Computed values

When C16H6O10Ti2 (space group I4122, no. 98) is calculated with r2SCAN+rVV10, the bulk modulus B is 40 GPa.

When Ba2MnSbSe5 (space group Cmc21, no. 36) is calculated with r2SCAN+rVV10, the mean Bader atomic volume of barium is 26.6 Å³, the mean Bader atomic volume of manganese is 14.0 Å³, the mean Bader atomic volume of antimony is 23.1 Å³ and the mean Bader atomic volume of selenium is 34.2 Å³.

When Al on Zn's site in ZnIn2Te3Se (space group P1) (in the growth that favours it most) is calculated with r2SCAN+rVV10 with HSE06 band edges (remark: further charges may be stable), the ΔHf (EF = E_VBM + Eg/2) is 0.46 eV.

We ran HSE06 on SrUSn2S6 (space group R3) and found that its theoretical minimum direct band gap is 1.49 eV, its theoretical Eg (with SOC) is 0.98 eV and its theoretical spin-orbit-corrected direct band-gap energy is 1.19 eV.

We ran r2SCAN+rVV10 on C2H4O2N2 (space group P21/c) and found that its average Bader charge of C is 1.51 e, its average Bader charge of H is 0.34 e, its average Bader charge of O is -1.25 e and its average Bader charge of N is -0.94 e.

When AlWTiHf2N5 (space group Imm2, no. 44) (-2% uniaxial strain parallel to [010]) is calculated with r2SCAN, the volume per atom is 10 A^3/atom.

We ran HSE06 on the (0 1 0) surface plane of arsenopyrite-type FeAsSe (5.8 Å thick) and found that its surface electron affinity is 4.3 eV.

We ran r2SCAN on La5Au3 (space group C2/m) and found that its (ρλ)_max (worst transport axis) is 35.0 ×10⁻¹⁶ Ω m² and its charge-current spin polarization Pj is -6 %.

When free holes in HfW2O8 (space group P213, no. 198) is calculated with HSE06+SOC (remark: The holes are so heavy that they may hop rather than move in bands, which the calculation assumes), the thermopower at 900 K for a doping level of 1e+18 cm⁻³ is 816 μV/K, the thermopower at 900 K for a doping level of 1e+19 cm⁻³ is 618 μV/K, the thermopower at 900 K for a doping level of 1e+20 cm⁻³ is 419 μV/K and the thermopower at 900 K for a doping level of 1e+21 cm⁻³ is 218 μV/K.

We ran r2SCAN on TlIF4 (space group C2/c, no. 15) and found that its dNN(I–F) is 2.04 Å and its dNN(Tl–F) is 2.75 Å.

We ran r2SCAN on LiSmEu2O4 (space group Pnma, no. 62) (for T = 600 K) and found that its lattice thermal conductivity along the a axis is 1.2 W m⁻¹ K⁻¹, its lattice thermal conductivity along the b axis is 2.2 W m⁻¹ K⁻¹ and its κL,c is 1.2 W m⁻¹ K⁻¹.

When Ta2CrB2 (space group P4/mbm, no. 127) is calculated with r2SCAN, the Ta 5d projected DOS at the Fermi level (states/eV per Ta atom) is 0.18, the Cr 3d projected DOS at the Fermi level (states/eV per Cr atom) is 0.81 and the B 2p projected DOS at the Fermi level (states/eV per B atom) is 0.071.

When Nb3Te4 (space group P63/m) is calculated with r2SCAN, the ħω_p is 1.7 eV, the root-mean-square Fermi velocity is 0.22 ×10⁶ m/s, the logarithmic average phonon frequency ω_log is 12 meV, the Allen–Dynes root-mean-square phonon frequency ω2 is 15 meV, the EPC constant λ × second moment of the phonon energy ⟨ω²⟩ is 180 meV² and the phonon energy at which the cumulative electron-phonon coupling λ(ω) reaches half its total is 10 meV.

When MoAuZn (space group P4mm, no. 99) is calculated with r2SCAN, the electronic DOS in a window of about ±0.2 eV centered on the Fermi energy is 0.580 states/eV per atom, the orientationally averaged unscreened plasma frequency is 5.668 eV, the ab-plane unscreened plasma frequency is 6.123 eV, the intraband plasma frequency ωp (E ∥ c) is 4.624 eV, the mean ρ0 × λ over crystal directions is 9.764 10⁻¹⁶ Ω m² and the in-plane ρλ product is 8.474 10⁻¹⁶ Ω m².

We ran HSE06 on RbVO2(SO4) (space group P212121, no. 19) and found that its ε∞ is 2.94, its refractive index is 1.71, its birefringence is 0.127, its below-gap reflectance is 0.069 and its electronic polarizability volume is 12.6 Å³ per formula unit.

We ran HSE06 on a Ge-site vacancy in orthorhombic Cu2ZnGeS4 and found that its charge-state transition level (+1/+2) referenced to the VBM is 0.16 eV, its charge-state transition level (+1/+2) under the CBM is 1.61 eV, its charge-state transition level (−3/−2) referenced to the VBM is 1.55 eV and its charge-state transition level (−3/−2) under the CBM is 0.22 eV.